{"formula": "Y6Ge2As3Se", "sg": "C2/m", "xc": "r2SCAN meta-GGA", "energy above the hull (EAH) [meV per atom]": 47, "cohesive energy E_c [eV atom⁻¹]": 5.21, "electronic DOS g(E_F) [per eV per atom]": 0.29, "unrenormalized Sommerfeld coefficient γ_0 [mJ/(mol K²)]": 8.3, "mass density [g cm⁻³]": 5.47}
{"formula": "CuMnRuO6", "sg": "P-31c", "xc": "r²SCAN+U", "energy above the hull (EAH) [meV per atom]": 65, "electronic DOS g(E_F) [per eV per atom]": 0.44, "unrenormalized Sommerfeld coefficient γ_0 [mJ/(mol K²)]": 9.45, "mass density [g cm⁻³]": 5.88}
{"formula": "Mg6Pt5Zn", "sg": "P2/m", "xc": "r2SCAN meta-GGA", "energy above the hull (EAH) [meV per atom]": 25, "cohesive energy E_c [eV atom⁻¹]": 4.14, "electronic DOS g(E_F) [per eV per atom]": 0.27, "unrenormalized Sommerfeld coefficient γ_0 [mJ/(mol K²)]": 7.7, "mass density [g cm⁻³]": 10.44, "ΔH_f (incl. SOC) [eV atom⁻¹]": -0.759}
{"formula": "Al2 Cu1 Hf1", "sg": "Cmcm", "xc": "r2SCAN meta-GGA", "energy above the hull (EAH) [meV per atom]": 71, "cohesive energy E_c [eV atom⁻¹]": 4.74, "electronic DOS g(E_F) [per eV per atom]": 0.64, "unrenormalized Sommerfeld coefficient γ_0 [mJ/(mol K²)]": 6.00, "mass density [g cm⁻³]": 7.74, "ΔH_f (incl. SOC) [eV atom⁻¹]": -0.380}
{"formula": "Br2 Gd2 S1", "sg": "R-3m", "xc": "r²SCAN+rVV10", "energy above the hull (EAH) [meV per atom]": 0.0, "cohesive energy E_c [eV atom⁻¹]": 5.05, "electronic DOS g(E_F) [per eV per atom]": 0.21, "unrenormalized Sommerfeld coefficient γ_0 [mJ/(mol K²)]": 2.50, "mass density [g cm⁻³]": 6.30}
{"formula": "B6 Sc2 Ti1", "sg": "P6/mmm", "xc": "r2SCAN meta-GGA", "energy above the hull (EAH) [meV per atom]": 16, "cohesive energy E_c [eV atom⁻¹]": 6.50, "electronic DOS g(E_F) [per eV per atom]": 0.27, "unrenormalized Sommerfeld coefficient γ_0 [mJ/(mol K²)]": 5.76, "mass density [g cm⁻³]": 3.93}
{"formula": "Au6 Ni1 Zn2", "sg": "C2/m", "xc": "r2SCAN meta-GGA", "energy above the hull (EAH) [meV per atom]": 38, "cohesive energy E_c [eV atom⁻¹]": 3.22, "electronic DOS g(E_F) [per eV per atom]": 0.30, "unrenormalized Sommerfeld coefficient γ_0 [mJ/(mol K²)]": 6.48, "mass density [g cm⁻³]": 15.87, "ΔH_f (incl. SOC) [eV atom⁻¹]": -0.105}
{"formula": "In1 O6 Rh1 Sb1", "sg": "P-31c", "xc": "r2SCAN meta-GGA", "energy above the hull (EAH) [meV per atom]": 79, "cohesive energy E_c [eV atom⁻¹]": 4.44, "electronic DOS g(E_F) [per eV per atom]": 0.32, "unrenormalized Sommerfeld coefficient γ_0 [mJ/(mol K²)]": 6.84, "mass density [g cm⁻³]": 6.84, "ΔH_f (incl. SOC) [eV atom⁻¹]": -1.384}